DFT results

We ran SevenNet-l3i5 (machine-learned potential) on trigonal Mg2CdZnO4 (space group P3m1) and found that its cell volume V is 107.4 Å³ and its number of formula units Z is 1. When tetragonal Sc4P3 (space group I4/mmm) is calculated with r2SCAN, the cell volume V (14 atoms) is 288.4 Å³ and the volume per atom is 20.60 Å³.